LuCuSSe (space group P3m1) | PBEsol | cell volume 81.52 Å³ | number of atoms in the cell 4 | volume per atom 20.38 Å³
PbSe (space group R3m) | HSE06 | unit cell volume (hexagonal axes) 1250 Å³ | number of atoms in the cell 36 | volume per atom 34.73 Å³
YScAl2O6 (space group P-3m1) | CHGNet 0.3.0 (machine-learned potential) | unit cell volume 113.3 Å³ | number of formula units Z 1
ZnIn2Se4 (space group I-4) | r²SCAN | conventional cell volume 385.0 Å³ | number of formula units Z 2
YNbS4 (space group I41/a) | r²SCAN | conventional cell volume (24 atoms) 549.9 Å³
Fe5Co4Pd (space group P4/m) | EAM (force field) | cell volume 116.9 Å³ | number of formula units Z 1 | volume per atom 11.69 Å³
La3FeAl2O9 (space group Cmmm) | MACE-MPA-0 (machine-learned potential) | unit-cell volume 344.1 Å³ | number of formula units Z 2 | volume per atom 11.47 Å³
LaGdAl4 (space group F-43m) | r²SCAN | conventional cell volume 515.5 Å³ | number of formula units Z 4
HeCs2SiF6 (space group P-3m1) | r2SCAN0 | unit cell volume 216.8 Å³ | number of atoms in the cell 10
InS (space group Pnnm) | r²SCAN | unit-cell volume 198.9 Å³ | number of formula units Z 4 | volume per atom 24.86 Å³
B4P2AsSb (space group P-4m2) | r²SCAN | conventional cell volume (8 atoms) 109.0 Å³
Pb2SnSeS2 (space group C2/c) | vdW-DF-cx | unit cell volume (Z = 4) 643.0 Å³ | volume per atom 26.79 Å³
AgCuIn2S2Te2 (space group C2) | PBEsol | unit-cell volume (Z = 2) 422.8 Å³ | volume per atom 26.43 Å³
InBr2I (space group C2/m) | LDA | unit cell volume 253.7 Å³ | number of atoms in the cell 8 | volume per atom 31.72 Å³
GeSn3O4 (space group Cm) | rev-vdW-DF2 | conventional cell volume 274.2 Å³ | number of atoms in the cell 16 | volume per atom 17.14 Å³
Y2RhTl8 (space group P4/mmm) | r²SCAN | cell volume (Z = 1) 279.4 Å³